Simulation summary

Ba4RhAsBrCl in P2/m | optB86b-vdW | energy of mixing from Ba4RhAsBr2 and Ba4RhAsCl2 in the P2/m structure -2.232 meV/atom